DFT results

r2SCAN+rVV10 gives As₄₉Te₄₀Se₁₁ glass (remark: a learned potential made the glass) a S_vib at room temperature of 5.38 k_B per atom and a zero-point energy per atom of 22.7 meV/atom.
DFT (r2SCAN) predicts that hexagonal CuDyIn [P6̄2m] has a distance to the convex hull of 0.0 meV/atom, a Fermi-level density of states of 0.36 per eV per atom, a bare Sommerfeld coefficient of 2.58 mJ/(mol K²) and a mass density of 9.12 g/cm³.
r2SCAN+rVV10 gives tetragonal AgTe₄V₂ [I4₁/amd] a distance to the convex hull of 99 meV/atom, a cohesive energy (E_coh) of 3.66 eV/atom, a Fermi-level density of states of 0.52 per eV per atom, a bare Sommerfeld coefficient of 8.68 mJ/(mol K²), a mass density of 6.37 g/cm³ and an E_form (SOC) of -0.368 eV/atom.
r2SCAN+rVV10 gives orthorhombic K₃PS₄ [Pnma] a vibrational entropy at 50 K of 36.0 J/(mol K), a vibrational entropy at 100 K of 100.8 J/(mol K), a vibrational entropy at 200 K of 199.2 J/(mol K), a vibrational entropy at 298 K of 268.0 J/(mol K), a vibrational entropy at 600 K of 399.2 J/(mol K) and a vibrational entropy at 1000 K of 499.2 J/(mol K).
PET-OMat, harmonic, on a structure that the potential relaxed and DFT didn't gives orthorhombic Bi₂CMg₅ [Pnma] a first phononic band gap edge ratio from a machine-learned interatomic potential (upper/lower, 1 when there is no gap) of 1.02, an E_ZP (ML potential) of 37.1 meV/atom and a harmonic lattice entropy at 298 K from ML force field phonons of 274.4 J/(mol K).
DFT (r2SCAN) gives Ti3InO [Cmcm] a heat capacity at 50 K and constant volume of 18.5 J/(mol K), a heat capacity at 100 K and constant volume of 55.5 J/(mol K), a heat capacity at 200 K and constant volume of 94.0 J/(mol K), a heat capacity at 298 K and constant volume of 108.0 J/(mol K), a heat capacity at 600 K and constant volume of 120.0 J/(mol K) and a heat capacity at 1000 K and constant volume of 123.0 J/(mol K).
DFT-PBEsol gives orthorhombic Ba₅SSe₄ [Immm] a softest optical mode frequency at q = 0 (negative if unstable) of 49.39 cm⁻¹, a coefficient of linear expansion at room temperature averaged over the three principal axes of 13.36 10⁻⁶/K, an overall Grueneisen parameter (T = 300 K) of 1.421, a heat capacity at constant pressure (300 K) of 248.1 J/(mol K) and a S at 298.15 K of 447.4 J/(mol K).
r2SCAN+rVV10 gives Si₆₂H₂₄N₇O₇ glass (density 2.115 g/cm³) (remark: a learned potential made the glass; the alloy has partly unmixed) a S_vib at room temperature of 1.88 k_B per atom and a zero-point energy per atom of 107 meV/atom.
DFT (r2SCAN) gives cubic PtSnTi₆ [Pm3̄] a distance to the convex hull of 24 meV/atom, a cohesive energy (E_coh) of 5.13 eV/atom, a Fermi-level density of states of 1.00 per eV per atom, a bare Sommerfeld coefficient of 18.80 mJ/(mol K²), a mass density of 7.44 g/cm³ and an E_form (SOC) of -0.499 eV/atom.
r2SCAN+rVV10 predicts that monoclinic MnP₂Rb₂S₆ [P2₁/c] has a vibrational entropy at 50 K of 62 J/(mol K), a vibrational entropy at 100 K of 146 J/(mol K), a vibrational entropy at 200 K of 276 J/(mol K), a vibrational entropy at 298 K of 366 J/(mol K), a vibrational entropy at 600 K of 544 J/(mol K) and a vibrational entropy at 1000 K of 681 J/(mol K).
PBEsol+DMFT gives orthorhombic CoSn₄ [Ccce] a linear specific heat coefficient γ of 5.630 mJ/(mol K²).
DFT (r2SCAN) predicts that tetragonal Al₂BiCa₅ [I4/mcm] has a distance to the convex hull of 26 meV/atom, a cohesive energy (E_coh) of 2.96 eV/atom, a Fermi-level density of states of 0.53 per eV per atom, a bare Sommerfeld coefficient of 10.08 mJ/(mol K²), a mass density of 3.07 g/cm³ and an E_form (SOC) of -0.466 eV/atom.